Simulation summary

B-Ta$_2$O$_5$, Pt$_\text{i}$ defect
functional: r²SCAN with HSE06 band edges
remark: further charges may be stable
number of unpaired electrons in the +5 charge state: 1
number of unpaired electrons in the +4 charge state: 0.00
number of unpaired electrons in the +2 charge state: 0.00
number of unpaired electrons in the 0 charge state: 0.00

SiO$_2$–Sc$_3$Ru interface
functional: r²SCAN with HSE06 band edges
remark: a learned potential made the glass; doubtful
p-type Schottky barrier height: 5.863 eV

Sn(100) on CaO(110) (rock salt structure)
functional: r²SCAN+rVV10
remark: this method failed a lab check: a work of adhesion's change between two substrates
ideal work of separation: 1.13 J/m^2
metal–substrate work of adhesion W$_a$ (not exceeding 2σ_metal): 1.13 J/m^2
angle of contact: 25.6 °

ZnZrNb$_2$O$_8$ [P2, no. 3]
functional: r²SCAN+rVV10
G: 54 GPa
tensile modulus: 146 GPa

BaSrPt$_2$Sn$_4$ [Amm2, no. 38]
functional: DFT (r2SCAN)
product of resistivity and electron mean free path along the least favourable axis: 27.3 ×10⁻¹⁶ Ω m²

GaVO4 [C2/m], F on O's site, site 4i at 0.37 0 0.3, in the growth that favours it most
functional: r²SCAN with HSE06 band edges
remark: further charges may be stable
formation energy in the +1 charge state with the Fermi level at the valence band maximum: -2.33 eV
formation energy in the 0 charge state with the Fermi level at the valence band maximum: 0.60 eV

Ga2O3 [Pbcn], +1% biaxial strain in the (100) plane
functional: DFT-PBEsol
computed band gap E$_g$: 2.33 eV
observed: unstrained Ga2O3 (monoclinic, C2/m): band gap 4.9 eV

BaLa$_2$Ir [R$\bar{3}$m, no. 166]
functional: DFT (r2SCAN)
asymmetry parameter η of the Ba EFG tensor: 0.00
lanthanum electric field gradient (V$_{zz}$): 3.79 ×10²¹ V/m²
asymmetry parameter η of the La EFG tensor: 0.00

Rb$_2$WF$_8$ [Imm2, no. 44]
functional: r²SCAN shifted to the HSE06 gap
direct absorption edge (α = 1 μm⁻¹): 5.90 eV
computed absorption onset energy minus bandgap: 0.49 eV
direct absorption edge (α = 10 μm⁻¹): 6.54 eV
direct contribution to the absorption coefficient at 589 nm: 0.00 per μm
ideal solar cell efficiency for a 0.5 μm thick absorber with direct absorption only: 0.0 %

C$_{13}$H$_9$I$_4$N [P$\bar{1}$, no. 2]
functional: r²SCAN+rVV10
Bader partial charge averaged over C sites: 0.08 e
Bader partial charge averaged over H sites: 0.11 e
Bader partial charge averaged over N sites: -1.37 e
Bader partial charge averaged over I sites: -0.14 e

MgGe$_3$Te$_4$ [R3m, no. 160], temperature: 600, bands: hse06, carriers: holes, doping: 19
functional: perturbation theory (r²SCAN)
electronic relative permittivity ε$_{el}$ provided to AMSET: 31.5

GeV4S8 [F-43m], (100) surface, ending in 2 S over 2 S and 2 V
functional: DFT (r2SCAN)
outward relaxation of surface S atoms relative to the slab center: 0.01 Å

SrCaSn2O6 [Pmn21], (100) surface, ending in SrCaO2 over 2 O, from the bulk band edges
functional: DFT (r2SCAN)
conduction band minimum below the vacuum level: 1.82 eV

Zn$_2$In$_2$O$_5$ [R3m, no. 160]
functional: DFT (r2SCAN)
energy separation between the two highest valence bands: 0.00 eV

NaI2 [C2/c]
functional: hybrid DFT (HSE06)
computed band gap E$_g$: 0.00 eV

V$_8$Sn [I4/mmm, no. 139]
functional: DFT (r2SCAN)
V 3d electron count per atom (filled states): 4.0
V 3d-band center vs. E$_F$ (occupied states): -1.45 eV
Sn 5s electron count per atom (filled states): 1.4
Sn 5s-band center vs. E$_F$ (occupied states): -8.42 eV
Sn 5p electron count per atom (filled states): 3.2
Sn 5p-band center vs. E$_F$ (occupied states): -3.59 eV

YSc$_3$S$_6$ [P2$_1$/m, no. 11]
functional: r²SCAN shifted to the HSE06 gap
computed absorption onset energy minus bandgap: 0.65 eV
direct absorption edge (α = 10 μm⁻¹): 3.09 eV
direct contribution to the absorption coefficient at 589 nm: 0.48 per μm
ideal solar cell efficiency for a 0.5 μm thick absorber with direct absorption only: 13.8 %

MgFe$_5$ [F$\bar{4}$3m, no. 216]
functional: DFT (r2SCAN)
plasma energy ħω_p: 4.86 eV
root-mean-square Fermi velocity: 2.72 ×10⁵ m/s
electrical resistivity times electron MFP: 9.68 ×10⁻¹⁶ Ω m²
charge-current spin polarization P$_j$: 71 %

MnCuZn$_4$ [P4/mmm, no. 123]
functional: DFT (r2SCAN)
Re(ε) at 633 nm: -7.4
optical dielectric constant (imaginary part, 633 nm): 18

YCu3As2 [P4/nmm], no spin
functional: DFT (r2SCAN)
atomic volume: 16.4 Å3/atom

Na2Ti4O9 [C2/m]
functional: r²SCAN+DMFT at 600 K, paramagnetic
largest unscreened (instantaneous) local moment along one axis within DMFT: 1.18 μ_B
largest long-lived local moment of the paramagnet along a single axis from dynamical mean-field theory: 0.04 μ_B

Sr$_3$ZnSi$_2$ [P2$_1$/c, no. 14]
functional: DFT (r2SCAN)
electron DOS mass m$_{de}$: 2.6 m_0
300 K effective density of conduction-band states N$_C$: 1.1e+20 per cm³
gap to the next-higher conduction band: 0.00 eV
m$_h$*: 2.9 m_0
valence band DOS mass: 5.8 m_0
effective density of states in the valence band at 300 K: 3.5e+20 per cm³

CuNiRhS$_4$ [Imma, no. 74]
functional: DFT (r2SCAN)
magnetization M: 0.00 Bohr magnetons per atom

BaAg$_2$AlF$_8$ [P$\bar{1}$, no. 2]
functional: hybrid DFT (HSE06)
computed band gap E$_g$: 0.92 eV